First-principles data

We ran PET-OMat-S (machine-learned potential) on Pt₂SeS (P4₂) and found that its volume of the conventional unit cell is 303.2 Å³ and its number of formula units Z is 4.
When Zn₂CuCa₂P₃ (P6₃/mmc) is calculated with HSEsol, the unit-cell volume (Z = 2) is 294.7 Å³.
When ScSr₂AsO₆ (P4/mmm) is calculated with PBEsol, the volume of the unit cell (10 atoms) is 122.4 Å³ and the volume per atom is 12.24 Å³.
We ran r2SCAN on CaLaMgTaO6 (P21) and found that its unit cell volume (Z = 2) is 246.8 Å³.
When Ta4Al5 (I4/mmm) is calculated with SevenNet-l3i5 (machine-learned potential), the volume of the conventional unit cell is 298.4 Å³, the number of atoms in the cell is 18 and the volume per atom is 16.58 Å³.
We ran PBEsol on Ni₂SeTe (P6̄m2) (remark: doubtful) and found that its cell volume is 65.01 Å³ and its number of formula units Z is 1.
We ran WC on Co₆ZrSi₄Ge₂ (P3m1) and found that its unit cell volume (Z = 1) is 158.3 Å³.
We ran r²SCAN+rVV10 on Sn₂ZrN₄ (P4₁22) and found that its unit cell volume is 373.0 Å³ and its number of formula units Z is 4.
When AuPd₂Sr₃Ba (R3m) is calculated with r2SCAN, the cell volume (hexagonal axes, Z = 3) is 654.9 Å³.
When La24GaTi7O48 (Cm) is calculated with HSE06, the cell volume V is 2560 Å³ and the number of atoms in the cell is 160.
We ran SOGGA on Al₃Ni₂CoZr₂Hf (Amm2) and found that its cell volume V (18 atoms) is 275.5 Å³.
When Mg₈SiGe₃ (Pm3̄m) is calculated with PET-OMat-S (machine-learned potential), the conventional cell volume is 261.8 Å³ and the number of formula units Z is 1.
When CoAl₃ (Pm3̄m) is calculated with PBEsol, the conventional cell volume (4 atoms) is 53.47 Å³.
We ran GFN1-xTB (tight binding) on WNb₂MoSe₈ (Pmm2) and found that its unit cell volume is 222.2 Å³, its number of formula units Z is 1 and its volume per atom is 18.52 Å³.
We ran r2SCAN on Ag₅Eu (F4̄3m) and found that its conventional cell volume (Z = 4) is 487.6 Å³.
When B2 CoFe (Pm-3m) is calculated with LDA, the cell volume is 21.26 Å³, the number of atoms in the cell is 2 and the volume per atom is 10.63 Å³.